Calculated properties

tetragonal Ca2Cu6P5 (space group I4/mmm); r²SCAN; elastic stiffness C11 201 GPa; elastic stiffness C12 40.9 GPa; elastic stiffness C13 74.9 GPa; elastic stiffness C33 175 GPa; elastic stiffness C44 67.1 GPa; elastic stiffness C66 30.0 GPa
orthorhombic BaZnAl (space group Cmcm); r²SCAN+rVV10 (remark: elastically unstable); elastic stiffness C44 8.8 GPa; elastic stiffness C55 17.9 GPa; elastic stiffness C66 -9.2 GPa
monoclinic BaB2S4 (space group Cc); r²SCAN; elastic stiffness C46 -3.1 GPa
tetragonal Tb2Ni5C3 (space group P4/mbm); r²SCAN; elastic stiffness C11 341 GPa; elastic stiffness C12 144 GPa; elastic stiffness C13 85.0 GPa; elastic stiffness C33 261 GPa; elastic stiffness C44 51.8 GPa; elastic stiffness C66 88.6 GPa